Crystal, Space group, Case, Theory, Remark, Result
monoclinic Cu2SnS3, -, -, DFT-r2SCAN, -, percent change in lattice parameter a per 1% change in volume 0.32; Δb/b (%) per 1% ΔV/V 0.33; percent c-axis strain at 1% volumetric strain 0.34
TaW, Fd-3m, at 300 K, DFT-r2SCAN, -, 50% thermal conductivity accumulation frequency 114 cm^-1; 90% thermal conductivity accumulation frequency 161 cm^-1
Ia-3 yttrium oxide (110)/Fm-3m cesium hexachlorostannate (110) interface, -, -, r²SCAN+rVV10 with HSE06 band edges, -, Ev(Y2O3) - Ev(Cs2SnCl6) 1.68 eV; Ec(Y2O3) - Ec(Cs2SnCl6) 3.44 eV
tetragonal LaC2, I4/mmm, -, DFT-r2SCAN, -, net spin moment 0.00 μB per atom
Cu6SnWS8, F-43m, tin on the tungsten site (SnW), DFT-HSE06, -, E(0/1-) - E_VBM 0.55 eV; E_CBM - E(0/1-) 1.05 eV; E(1-/2-) - E_VBM 1.10 eV; E_CBM - E(1-/2-) 0.51 eV
AgInTeSe, Cc, "(11-1) face, Ag-terminated, with Se beneath, from the bulk band edges", r²SCAN+rVV10, -, surface electron affinity 5.02 eV
SrWON2, Pca21, -, DFT-r2SCAN, without LO-TO splitting, top zone-centre optical mode 1039 cm^-1
BaZn2(BO3)2, P212121, -, DFT-r2SCAN, -, non-SOC r2SCAN band gap 3.96 eV